Computed values

r2SCAN predicts that Ti6N [P-31m] has an atomic volume of 15.4 Å^3/atom.